DFT results

We ran r2SCAN meta-GGA on BaCeZn2Si2 (space group P-3m1) and found that its cell volume per atom is 24.1 Å³ per atom. When HfSe2/PdSe2 bilayer is calculated with r²SCAN+rVV10 with HSE06 band edges, the CBO (top layer − the bottom layer) is -1.01 eV. We ran r2SCAN meta-GGA on MnCo3Si4 (space group R3) and found that its D_calc is 6.62 g/cc, its signed distance to the hull of all other phases (positive above) is 33 meV/atom, its atomization energy per atom is 4.91 eV per atom and its density of states at the Fermi level is 0.07 per eV per atom. We ran r²SCAN+rVV10 on a-Al2O3-SiO2-MgO (molar ratio 39.9:50.3:9.8) (remark: a learned potential made the glass) and found that its material density is 2.80 g/cc. When the trigonal Ta2C(0001)/monoclinic La2SiO5(010) interface is calculated with r²SCAN+rVV10 with HSE06 band edges (remark: this method failed a lab check: a barrier's change between two metals on one substrate), the Schottky barrier height for electrons is 2.03 eV and the Schottky barrier height for holes is 4.22 eV. We ran r²SCAN+rVV10 on a-Si0.3C0.7 (mass density 2.770 g cm⁻³) (remark: a learned potential made the glass; this method failed its lab check; its conductivities tend to be low) and found that its κ_AF(100 K) is 0.456 W m⁻¹ K⁻¹, its κ_AF(150 K) is 0.738 W m⁻¹ K⁻¹, its κ_AF(200 K) is 0.949 W m⁻¹ K⁻¹, its κ_AF(250 K) is 1.10 W m⁻¹ K⁻¹, its κ_AF(400 K) is 1.34 W m⁻¹ K⁻¹ and its κ_AF(500 K) is 1.42 W m⁻¹ K⁻¹. When LaYH2Cl4 (space group P-6m2) is calculated with r²SCAN+rVV10 shifted to the HSE06 gap, the direct-transition absorption onset at α = 1 × 10⁴ cm⁻¹ is 5.30 eV, the calculated absorption onset energy minus bandgap is 0.05 eV, the direct-transition absorption onset at α = 10 × 10⁴ cm⁻¹ is 5.67 eV, the direct contribution to the absorption coefficient at 589 nm is 0.00 per μm and the ideal solar cell efficiency η (thickness L = 0.5 μm, direct absorption) is 0.0 %. We ran r²SCAN+U on MnVF4 (space group P21/c) and found that its rms vibrational amplitude of F in the a direction at 298 K is 0.115 Å, its u_rms(F) along b at 298 K is 0.123 Å and its 298 K rms displacement ⟨u_c²⟩^(1/2) of fluorine atoms is 0.115 Å.